pretulite (scandium phosphate), V_Sc defect
functional: r²SCAN with HSE06 band edges
ZPL position for electron capture by a center of charge -2: 4.58 eV
Franck-Condon shift d_FC for capture of an electron by a center of charge -2: 1.27 eV
avg. phonon energy (e⁻ capture at q = -2): 82 meV
lower bound on the HR factor for electron capture at charge -2: 15.4
classical barrier for electron capture by multiphonon emission at a center of charge -2: 2.16 eV
photoluminescence peak energy for radiative recombination of a conduction-band electron with the defect in charge state -2: 3.31 eV

niobium pentoxide in P1, #1, F_O defect, site 1a at 0.86 0.31 0.41
functional: r²SCAN with HSE06 band edges
remark: further charges may be stable
zero-phonon line (ZPL) for hole capture at q = 0: 2.59 eV
lattice relaxation energy for hole capture by the 0 charge state: 0.78 eV
mean phonon energy ħω for hole capture at q = 0: 86 meV
lower bound on the electron–phonon coupling strength (Huang–Rhys S) for hole capture at defect charge 0: 9.1
crossing-point barrier for nonradiative multiphonon hole capture by the center in charge state 0: 1.04 eV
vertical emission energy for radiative hole capture by the 0 state: 1.81 eV